DFT results

When VBO4 (I41/amd) (carriers: holes) is calculated with PBEsol, with the gap widened to HSE06's, the electronic permittivity with the gap widened to HSE06's is 8.0 and the static permittivity with the gap widened to HSE06's is 22.8. When GdNi2B2 (I4/mmm) (double counting: fixed, bands: r2scan, kelvin: 600) is calculated with r2SCAN+DMFT at 600 K with a fixed double counting, the magnetic ions' share of the states at the poorer edge of the gap by DMFT, taken as 0 if there is no gap or a wide band sets it is 0.00 %. We ran r2SCAN+rVV10 on La4Mn2As5 (P-3m1) and found that its largest spin moment within a sphere is 4.00 μB. When Gd5C6Cl3 (No. 12) is calculated with r2SCAN, the nearest neighbours (C–C) is 1.31 Å, the nearest neighbours (Gd–C) is 2.29 Å and the nearest neighbours (Gd–Cl) is 2.77 Å. We ran r2SCAN on PtPdMg2 (No. 225) and found that its interband ε2 (0.5 eV) is 44, its interband ε2 (0.75 eV) is 39, its interband ε2 (1 eV) is 13, its interband ε2 (1.25 eV) is 10, its interband ε2 (1.5 eV) is 11 and its interband ε2 (2 eV) is 11. When the La 3d core level of Ir2LaAs2 (No. 129) (reference: fcc lanthanum, in space group 225) is calculated with r2SCAN, the initial state part of the shift is -0.52 eV. We ran r2SCAN with HSE06 band edges on a Cl vacancy defect (v_{Cl}) in LiCl·H2O (No. 63) (in the growth environment that most promotes this defect) and found that its formation energy with Fermi level in mid gap is 1.15 eV. When the (3 0 -1) surface plane of Cd2Hg2TeSe3 (No. 5) is calculated with r2SCAN+rVV10, the surface ionization energy is 5.58 eV.